Computed values

Q: What does r2SCAN give for Sn4Au4Y3 (Immm)?
A: The electrons per atom (filled shells, Sn 5p) is 3.1 and the band centre from the Fermi level (filled shells, Sn 5p) is -3.24 eV.

Q: What does r2SCAN give for the (11-1) surface plane of Tl4Si5O12 (C2/c) (outermost layer Tl (out of TlSi), subsurface O, O, 2 O, Si (out of TlSi) and Tl, from the bulk band edges)?
A: The surface electron affinity is 2.31 eV.